Calculated properties

compound & symmetry & case & theory & remark & result \\
\hline
10H-ZnS & - & - & the study of doping limits (r²SCAN, against HSE06's band edges) & - & E$_{CBM}$ − E$_{pin}$ for n-type doping 0.16 eV; p-type dopability limit above the valence band edge -0.32 eV \\
RuLuNaH$_6$ & F-43m & He$_\text{i}^{0}$, 36-atom host supercell, chemical potentials taken from the elemental phases & MACE-MPA-0+D3(BJ) (machine-learned potential) & - & formation energy E$_f$ 0.44 eV \\
trigonal BaMg$_2$P$_2$(10-11) deposited on monoclinic SrSiO$_3$(11-1) & - & - & r²SCAN+rVV10 & - & ideal work of separation 0.56 J/m²; shortest interfacial contact distance 1.92 angstrom; interface dipole Δ 0.24 eV \\
F-43m BeTe(100) on I-42d ZnSnP2(100), fit 2 & - & - & r²SCAN+rVV10 with HSE06 band edges & not checked against measurements & valence-band offset (BeTe minus ZnSnP$_2$) -0.29 eV; conduction-band offset (BeTe minus ZnSnP$_2$) 0.38 eV \\
Zn$_3$AgPt$_2$ & P4/mmm & - & r2SCAN & - & ρλ figure of merit along the worst transport axis 13.7 ×10⁻¹⁶ Ω m² \\
Mn$_2$BiO$_6$ & P-31m & - & r²SCAN+U & - & K/G 1.95; compressional wave velocity 6.56 km s⁻¹; transverse acoustic velocity 3.62 km s⁻¹; average speed of sound 4.03 km s⁻¹; θ$_D$ 538 K; minimum lattice contribution to the thermal conductivity 1.5 W/mK \\
Al$_6$Ga$_2$Pt & Immm & - & r2SCAN & - & reflectance at a wavelength of 450 nm 70 %; reflectance at a wavelength of 550 nm 58 %; reflectance at a wavelength of 633 nm 51 %; reflectance at a wavelength of 650 nm 50 % \\
Y$_7$LaO$_{12}$ & C2/c & Y 3d5/2 core level & HSE06 & - & BE relative to the VBM 152.93 eV \\
Mn3CoSi & P213 & (111) surface & r2SCAN & - & surface energy per unit area 1.89 J/m² \\
CrNpO4(OH)2 & P-1 & - & r2SCAN & - & volume magnetization μ$_{0M}$ 0.33 T \\
a-Al-Mg-Ta-O (cation ratio Al:Mg:Ta = 80:14:6) & - & - & r²SCAN+rVV10 & a learned potential made the glass & average Al Born effective charge Z* 2.74 e; average Mg Born effective charge Z* 2.07 e; average O Born effective charge Z* -1.86 e; average Ta Born effective charge Z* 4.85 e \\
AuNiPdTi & I-4m2 & - & HSE06 & - & ΔE$_f$ -0.48 eV/atom \\
Rb2K3AgO2Te & Pmm2 & +3% biaxial strain in the (100) plane, other dimensions held & PBEsol & - & softest optical mode frequency at q = 0 (negative if unstable) 46.14 1/cm; orientationally averaged electronic relative permittivity ε$_r$,∞ 3.443; long-wavelength index of refraction (isotropic average) 1.856 \\
SnS2 on HfS2 & - & - & HSE06 with r²SCAN's spin-orbit shift & - & calculated E$_g$(HfS$_2$) 2.01 eV; calculated E$_g$(SnS$_2$) 2.46 eV \\
RuMg$_3$Y & P2$_1$/m & - & r2SCAN & - & volume-specific absorption cross-section σ$_{abs}$/V of a small sphere in H₂O (400–700 nm) 20 μm²/μm³; volume-specific absorption cross-section σ$_{abs}$/V of a small sphere in H₂O (700–1350 nm) 4.9 μm²/μm³ \\
zinc-blende MgSe & - & biaxial ε$_∥$ = -0.75%, (110) plane & r2SCAN & without LO-TO splitting & maximum zone-center phonon frequency (no LO-TO splitting) 278 1/cm \\
BaSbAsO6 & P312 & at 4 GPa & r2SCAN & without LO-TO splitting & maximum zone-center phonon frequency (no LO-TO splitting) 721 1/cm \\
Rb$_2$(C$_6$HO$_4$Cl$_2$)$_2$(C$_6$H$_2$O$_4$Cl$_2$)·6H$_2$O & P-1 & V$_\text{C}$, 2i site, fractional coordinates 0.48, 0.1, 0.15, in equilibrium with the competing phases the host would decompose into & r²SCAN+rVV10 with HSE06 band edges & - & formation energy ΔE$_f$ with the Fermi level at the center of the bandgap -0.01 eV \\
YbSi$_2$ & P6/mmm & - & r2SCAN & - & stiffness coefficient c$_{11}$ 155 GPa; stiffness coefficient c$_{12}$ 113 GPa; stiffness coefficient c$_{13}$ 29.5 GPa; stiffness coefficient c$_{33}$ 111 GPa; stiffness coefficient c$_{44}$ 62.3 GPa \\
ReK$_2$H$_9$ & P-62m & - & PBE0 & - & ΔE$_f$ -0.32 eV/atom \\
wurtzite ZnO & P63mc & vacancy of O next to a vacancy of O & r2SCAN & - & (2+/0) level relative to the valence band maximum 0.84 eV \\
Ag2InGaS4 & I-4 & - & r2SCAN & - & electron band mass 0.17 m_e \\
AgBi3S5 & C2/m & holes & r²SCAN with spin–orbit coupling & The undoped crystal's own electrons and holes change the coefficient by 10 μV/K or more up to 10¹⁹ per cm³ at 600 K and up to 10²⁰ at 900 K, and the second set's often at heavier doping and lower temperature too. Those values, of which some even have their sign reversed, hang on the gap, and on giving electrons and holes the same relaxation time. r2SCAN usually makes a gap too narrow & thermoelectric power (TEP) at 600 K with doping of 1e+19 per cubic centimetre 354 μV/K; thermoelectric power (TEP) at 600 K with doping of 1e+20 per cubic centimetre 254 μV/K; thermoelectric power (TEP) at 600 K with doping of 1e+21 per cubic centimetre 106 μV/K \\
Bi$_2$Zn$_2$Ba & I4/mmm & under uniaxial strain of +1.5% in the [110] direction & HSE06 & - & calculated E$_{gap}$ 0.00 eV \\